Simulation summary

Measurements on GeS (phase not stated) find a band gap of 1.65 eV (direct). When GeS (R-3m) is calculated with r2SCAN+rVV10, the theoretical VBM–CBM gap is 0.3 eV.
We ran r²SCAN on VNi4Ga (C2/m) and found that its CIE L* is 85, its colour parameter a* is -3, its CIELAB b* (+ yellow, − blue) is 2 and its chroma in the CIE L*a*b* colour space is 3.
When rhombohedral Ga4Pd2RhBa (R-3m) is calculated with r²SCAN, the rigidity modulus is 35.4 GPa, the modulus of elasticity is 92.9 GPa, the ν is 0.31, the volumetric mass density is 7.86 g cm⁻³, the bulk modulus under hydrostatic loading is 80.3 GPa and the universal anisotropy factor AU is 2.0.
We ran r²SCAN on tetragonal Al4Co5Mn (P4/mmm) and found that its mean Bader basin volume V_Bader of Mn is 10.5 Å3, its mean Bader basin volume V_Bader of Co is 16.7 Å3 and its mean Bader basin volume V_Bader of Al is 5.1 Å3.
When orthorhombic PtNiZnO4 (Imma) is calculated with r2SCAN+U, the single-crystal elastic constant C11 is 233 GPa, the single-crystal elastic constant C12 is 119 GPa, the single-crystal elastic constant C13 is 139 GPa, the single-crystal elastic constant C22 is 340 GPa, the single-crystal elastic constant C23 is 148 GPa and the single-crystal elastic constant C33 is 233 GPa.
When vanadium at the Ga position in monoclinic GaAgTeS (Cc) is calculated with the study of a defect (r2SCAN+rVV10, along one configuration coordinate), the FWHM of the defect emission band at room temperature is 0.19 eV.
When MgO (001) (rock salt type) with an Ir (111) overlayer is calculated with r2SCAN+rVV10, the interfacial distance is 2.62 angstrom.
When tetragonal UNa4Se5 (I4/m) is calculated with r2SCAN+rVV10, the mean atomic volume is 25 Å³ per atom.
We ran r²SCAN on the (20-1) face of monoclinic Nb5TiC4 (C2/m) (1.5 Nb (out of 2 Nb) termination above 2 C) and found that its surface energy σ is 3.1 J/m².
When monoclinic Ti5HfN4 (C2/m) is calculated with r²SCAN, the single-crystal elastic constant C44 is 132 GPa, the single-crystal elastic constant C55 is 88.7 GPa, the single-crystal elastic constant C66 is 135 GPa, the single-crystal elastic constant C15 is -20.6 GPa, the single-crystal elastic constant C25 is -2.7 GPa and the single-crystal elastic constant C35 is 14.4 GPa.
We ran r2SCAN with independent particles and HSE06's gap, where absorption reaches 1 per μm on chalcopyrite ZnGeP2 (I-42d) (gap: HSE06, wavelength: 589, thickness: 500) (remark: by direct transitions alone, 0.48 eV above the indirect gap) and found that its threshold energy hν for an absorption coefficient of 1 per micron is 2.37 eV.
We ran r²SCAN on orthorhombic PtIrRhTa (Pmmm) and found that its Drude plasma energy ħΩ_p is 4.77 eV, its rms electron group velocity at EF is 4.58 ×10⁵ m/s, its electrical resistivity times electron MFP is 11.1 ×10⁻¹⁶ Ω m², its minimum plasma frequency is 4.56 eV, its maximum Drude plasma frequency is 4.96 eV and its figure of merit ρλ along the optimal transport axis is 10.0 ×10⁻¹⁶ Ω m².